cubic Au$_3$La$_3$Sb$_4$ in I$\bar{4}$3d, mobile electrons / HSE06 with spin–orbit coupling / Seebeck coefficient at 900 K (doping 1e+18 per cm³): -399 μV/K / Seebeck coefficient at 900 K (doping 1e+19 per cm³): -393 μV/K / Seebeck coefficient at 900 K (doping 1e+20 per cm³): -223 μV/K / Seebeck coefficient at 900 K (doping 1e+21 per cm³): -85 μV/K
quartz-type germanium(IV) oxide, N–Al complex (N$_\text{O}$–Al$_\text{Ge}$) / DFT-r2SCAN / transition level above valence band (+1/0): 1.20 eV / transition level above valence band (0/-1): 2.06 eV / transition level above valence band (-1/-2): 3.48 eV
Mn2Pd3In in Cmmm / DFT-r2SCAN / field gradient Vzz (Mn): -1.90 ×10²¹ V/m² / field gradient's asymmetry (Mn): 0.57 / quadrupole coupling size (Mn): 15.2 MHz / highest NQR line (Mn): 4.32 MHz / field gradient Vzz (In): -0.93 ×10²¹ V/m² / field gradient's asymmetry (In): 0.37
tetragonal AlIn$_2$Zr in I4/mmm, Zn atom occupying an Al lattice site (Zn$_\text{Al}$), site fraction 1/9 / DFT-HSE06 / density of states within about 0.4 eV of the Fermi level: 0.301 states/eV per atom
orthorhombic Co$_2$CrTi$_3$ in Cmmm / DFT-r2SCAN / net magnetic moment: 0.36 μB/atom
Ba2Mg12Si7 in P-3 / DFT-r2SCAN / electron density of states mass: 1.4 m_e / effective density of conduction states at 300 K: 4.1e+19 per cm³ / distance to the next conduction band: 0.22 eV / hole mass: 0.68 m_e / hole density of states mass: 0.89 m_e / effective density of valence states at 300 K: 2.1e+19 per cm³
tetragonal Au$_6$MnGe in I4/mmm / DFT-r2SCAN / reflectance (450 nm): 54 % / reflectance (550 nm): 55 % / reflectance (633 nm): 63 % / reflectance (650 nm): 64 %
Si8H19AlCl2N2 in P21 / r²SCAN+D3(BJ) / formation energy: -0.25 eV/atom
C6H13NO4 in P2/c / r²SCAN+rVV10 / energy above hull: 154 meV/atom / cohesive energy: 4.34 eV/atom / density: 1.30 g/cm³
LaPt$_2$(110)/CaF$_2$(110) / r²SCAN+rVV10 (remark: this method failed a lab check: work of separation) / work of separation: 0.94 J/m²
half-Heusler SnCoTa in F$\bar{4}$3m, (110) facet, SnCoTa-terminated, with SnCoTa beneath, from the bulk band edges / DFT-HSE06 / surface electron affinity: 3.62 eV
tetragonal Bi$_4$Ir in I4$_1$/a / r²SCAN+rVV10 / states at Fermi level with spin-orbit coupling: 0.41 per eV per atom
tetragonal Pd$_4$Ca in I4/m / DFT-r2SCAN / width of hyperbolic range: 0.00 eV / mean interband ε2 from 800 to 2500 nm: 39
cubic InLa$_{12}$Si$_6$ in Im$\bar{3}$ / DFT-r2SCAN / permittivity at 633 nm (ε1): -1.5 / permittivity at 633 nm (ε2): 22
orthorhombic Sc$_2$SiSb in Cmcm / DFT-r2SCAN / states at Fermi level with spin-orbit coupling: 0.30 per eV per atom
tetragonal NaAlH$_4$ (sodium tetrahydroaluminate) in I4$_1$/a / DFT-r2SCAN / energy above hull: 0.0 meV/atom / cohesive energy: 2.54 eV/atom / density: 1.32 g/cm³; vs expt.: density 1.28 g/cm³ (tetragonal)
AlSb–In$_{0.875}$Ga$_{0.125}$As$_{0.5625}$Sb$_{0.4375}$ heterointerface, coherently strained to (001)-oriented In$_{0.5}$Al$_{0.5}$Sb / HSE06 with spin–orbit coupling (remark: a layer has next to no gap) / electron barrier from the first layer into the second: -1.116 eV / hole barrier from the first layer into the second: -0.158 eV / theoretical first layer's gap: 1.183 eV / theoretical second layer's gap: -0.090 eV
monoclinic Pb$_2$Y in P2$_1$/m / DFT-PBEsol (remark: doubtful) / density of states within about 0.4 eV of the Fermi level: 0.562 states/eV per atom
defect chalcopyrite HgIn2Te4 in I-4 / r²SCAN+rVV10 / isochoric specific heat at 298 K: 0.181 J/(g K)
tetragonal Ga$_2$Ca$_3$O$_6$ in I4/mmm, p-type transport / r²SCAN with spin–orbit coupling / Seebeck coefficient at 900 K (doping 1e+18 per cm³): 691 μV/K / Seebeck coefficient at 900 K (doping 1e+19 per cm³): 493 μV/K / Seebeck coefficient at 900 K (doping 1e+20 per cm³): 300 μV/K / Seebeck coefficient at 900 K (doping 1e+21 per cm³): 146 μV/K
triclinic C$_{30}$H$_{28}$N$_2$O$_4$S$_4$ in P$\bar{1}$ / r²SCAN+rVV10 / nearest neighbours (C–H): 1.08 Å / nearest neighbours (C–O): 1.21 Å / nearest neighbours (C–C): 1.37 Å / nearest neighbours (C–N): 1.40 Å / nearest neighbours (C–S): 1.70 Å
orthorhombic Ru$_5$MoV$_6$ in Cmmm / DFT-r2SCAN / bulk modulus: 251 GPa
cubic CaBa$_4$B$_3$N$_6$ in Im$\bar{3}$m / DFT-r2SCAN / field gradient Vzz (Ba): -5.61 ×10²¹ V/m² / field gradient's asymmetry (Ba): 0.00 / quadrupole coupling size (Ba): 32.0 MHz / highest NQR line (Ba): 16.0 MHz / field gradient Vzz (Ca): 0.00 ×10²¹ V/m² / field gradient Vzz (B): -3.26 ×10²¹ V/m²
Rb2NpW3O12 in R-3m / DFT-r2SCAN / energy above hull: 54 meV/atom / cohesive energy: 6.09 eV/atom / density: 6.53 g/cm³ / formation energy with spin-orbit coupling: -2.545 eV/atom
orthorhombic Au$_2$RbAs in Cmcm / r²SCAN with spin–orbit coupling / r2SCAN gap with the coupling: 0.97 eV
CsCl-type ZnHo / DFT-r2SCAN / shear modulus: 36.9 GPa / Young's modulus: 93.9 GPa / Poisson ratio: 0.27 / density: 8.72 g/cm³ / hydrostatic bulk modulus: 68.6 GPa / universal anisotropy index: 0.68
LaYAuSi3 in Fmmm / DFT-r2SCAN / wavelength (dip in reflectance): 440 nm / reflectance (dip in reflectance): 44 %
Rb3SiH7 in P4/mbm / r²SCAN with spin–orbit coupling / valence spin splitting: 0.00 meV / valence spin splitting coefficient α: 0.00 eV Å / conduction spin splitting: 0.00 meV / conduction spin splitting coefficient α: 0.00 eV Å
monoclinic Pt$_3$Pd$_2$Ni$_3$ in C2/m / DFT-r2SCAN / field gradient Vzz (Pd): 0.90 ×10²¹ V/m² / field gradient's asymmetry (Pd): 0.49 / quadrupole coupling size (Pd): 14.4 MHz / highest NQR line (Pd): 4.15 MHz
Ag(100) deposited on PbTe(100) / r²SCAN+rVV10 with HSE06 band edges (remark: this method failed a lab check: a barrier's change between two metals on one substrate) / hole barrier: 0.756 eV
NaLi2RhF6 in R3 / DFT-r2SCAN / energy above hull: 26 meV/atom / cohesive energy: 4.11 eV/atom / density: 3.78 g/cm³
amorphous SiO$_2$-BaO-B$_2$O$_3$ (21.9 mol% BaO and 9.3 mol% B$_2$O$_3$, balance SiO$_2$) / r²SCAN+rVV10 (remark: a learned potential made the glass) / longitudinal speed of sound: 4.45 km/s / transverse speed of sound: 2.50 km/s